Calculated properties

r²SCAN gives Zr5Cd in P4/mmm a resistivity from phonons at 300 K (in the basal plane) of 59.41 μΩ cm, a resistivity from phonons at 300 K (along c) of 94.29 μΩ cm, an electron-phonon coupling constant λ of 0.889 and an electrons' mean free path at 300 K of 2.329 nm.

r²SCAN gives tetragonal Co2HfSi2 in I4/mmm a resistivity from phonons at 300 K (in the basal plane) of 18.09 μΩ cm, a resistivity from phonons at 300 K (along c) of 7.463 μΩ cm, an electron-phonon coupling constant λ of 0.221 and an electrons' mean free path at 300 K of 11.19 nm.

r²SCAN predicts that tetragonal Mo4CoSi in I422 has a resistivity from phonons at 300 K (in the basal plane) of 89.79 μΩ cm, a resistivity from phonons at 300 K (along c) of 102.4 μΩ cm, an electron-phonon coupling constant λ of 0.712 and an electrons' mean free path at 300 K of 1.718 nm.

r²SCAN predicts that tetragonal W2CuNi in P4/mmm has a resistivity from phonons at 300 K (in the basal plane) of 18.16 μΩ cm, a resistivity from phonons at 300 K (along c) of 28.47 μΩ cm, an electron-phonon coupling constant λ of 0.672 and an electrons' mean free path at 300 K of 5.067 nm.

r²SCAN gives rhombohedral Sc4Zn3Mg in R-3m (at the lattice parameters of Sc4Zn3Al) a resistivity from phonons at 300 K (in the basal plane) of 33.97 μΩ cm, a resistivity from phonons at 300 K (along c) of 32.03 μΩ cm, an electron-phonon coupling constant λ of 0.282 and an electrons' mean free path at 300 K of 5.181 nm.

r²SCAN predicts that Ti3AlC2 in P63/mmc has a resistivity from phonons at 300 K (in the basal plane) of 12.33 μΩ cm, a resistivity from phonons at 300 K (along c) of 64.83 μΩ cm, an electron-phonon coupling constant λ of 0.198 and an electrons' mean free path at 300 K of 12.23 nm. As measured, it has a resistivity of 39 μΩ cm (polycrystal, 95.3% dense, pressureless sintered) and a resistivity of 99 μΩ cm (ceramic, along c).

PBEsol predicts that tetragonal Ir5Ru in P4/mmm has a resistivity from phonons at 300 K (in the basal plane) of 5.402 μΩ cm, a resistivity from phonons at 300 K (along c) of 6.629 μΩ cm, an electron-phonon coupling constant λ of 0.420 and an electrons' mean free path at 300 K of 7.942 nm.

r²SCAN predicts that hexagonal TaSiC2 in P63mc has a resistivity from phonons at 300 K (in the basal plane) of 51.75 μΩ cm, a resistivity from phonons at 300 K (along c) of 23.93 μΩ cm, an electron-phonon coupling constant λ of 0.619 and an electrons' mean free path at 300 K of 4.240 nm.

r²SCAN gives trigonal Hf2S in P-3m1 a resistivity from phonons at 300 K (in the basal plane) of 30.37 μΩ cm, a resistivity from phonons at 300 K (along c) of 14.95 μΩ cm, an electron-phonon coupling constant λ of 0.212 and an electrons' mean free path at 300 K of 11.93 nm.

PBEsol gives tetragonal YNi2Cu4 in I4/mmm (remark: doubtful) a resistivity from phonons at 300 K (in the basal plane) of 10.30 μΩ cm.

r²SCAN predicts that hexagonal HfZr2 in P-6m2 has a resistivity from phonons at 300 K (in the basal plane) of 45.95 μΩ cm and an electrons' mean free path at 300 K of 3.351 nm.

r²SCAN predicts that hexagonal TiTaAlC in P-6m2 has a resistivity from phonons at 300 K (in the basal plane) of 17.28 μΩ cm, a resistivity from phonons at 300 K (along c) of 34.72 μΩ cm, an electron-phonon coupling constant λ of 0.211 and an electrons' mean free path at 300 K of 10.32 nm.

PBEsol gives tetragonal Pd5AgS in P4/mmm (at the lattice parameters of Pd5AgSe) a resistivity from phonons at 300 K (in the basal plane) of 21.57 μΩ cm, a resistivity from phonons at 300 K (along c) of 17.91 μΩ cm, an electron-phonon coupling constant λ of 0.282 and an electrons' mean free path at 300 K of 7.960 nm.

r²SCAN gives trigonal HfNbMo2N4 in P3m1 (remark: doubtful) a resistivity from phonons at 300 K (in the basal plane) of 73.72 μΩ cm, a resistivity from phonons at 300 K (along c) of 634.2 μΩ cm, an electron-phonon coupling constant λ of 2.256 and an electrons' mean free path at 300 K of 1.335 nm.